Simulation summary

formula & symmetry & theory & result \\
\hline
Ba3Sr2Al5Sn & P-6m2, no. 187 & r2SCAN & imaginary dielectric function ε2 (interband only) at 0.5 eV 21; imaginary dielectric function ε2 (interband only) at 0.75 eV 26; imaginary dielectric function ε2 (interband only) at 1 eV 31; imaginary dielectric function ε2 (interband only) at 1.25 eV 28; imaginary dielectric function ε2 (interband only) at 1.5 eV 19; imaginary dielectric function ε2 (interband only) at 2 eV 21 \\
Fr3IrH6 & Fm-3m, no. 225 & r2SCAN & energy above hull (E_hull) 0.0 meV atom⁻¹; crystal density 7.20 g/cc; formation energy with SOC -0.394 eV per atom \\